Simulation summary

Crystal; Symmetry; Functional; Unit cell volume [Å³]; Number of formula units Z
HfZrP2Cl2; Pm; PET-OMat-S+D3(BJ) (machine-learned potential); 135.9; 1